{"compound": "MnWO3(SeO4)", "space_group": "P21/c", "method": "HSE06+D3", "calculated smallest valence-to-conduction band separation at the same k-point [eV]": 2.16, "volumetric mass density [g/cm³]": 5.61}
{"compound": "La2Pd3Ge2", "space_group": "C2/m", "method": "r²SCAN", "L*": 75, "a*": 4, "CIELAB b*": -1, "CIELAB chroma C*": 4}
{"compound": "Nb2WMo", "space_group": "Fm-3m", "method": "HSE", "lowest q = 0 optical phonon frequency ν_opt (minus sign if imaginary) [cm-1]": 184.7}
{"compound": "Sr3Ga2P4", "space_group": "C2/c", "method": "r²SCAN", "bandgap (r2SCAN, SOC not included) [eV]": 1.43}
{"compound": "SrBi2S4", "space_group": "Pnma", "method": "r2SCAN shifted to the HSE06 gap + spin-orbit coupling", "calculated absorption edge offset above Eg [eV]": 0.11, "energy at which direct absorption first reaches 10 per micrometre [eV]": 1.97, "direct contribution to the absorption coefficient at 589 nm [per μm]": 16, "ideal solar cell efficiency for a 0.5 μm thick absorber with direct absorption only [%]": 29.6}
{"compound": "DyNi2B2C", "space_group": "I4/mmm", "method": "r²SCAN", "a-axis plasma energy [eV]": 5.0, "Drude plasma energy ħω_p in the c direction [eV]": 4.4}
{"compound": "Cu2GaAlO2Se2", "space_group": "C2", "method": "GGA-PBEsol", "lowest q = 0 optical phonon frequency ν_opt (minus sign if imaginary) [cm-1]": -79.58}
{"compound": "Ta3W5", "space_group": "Im-3m", "method": "HSE", "V/N [Å^3/atom]": 16}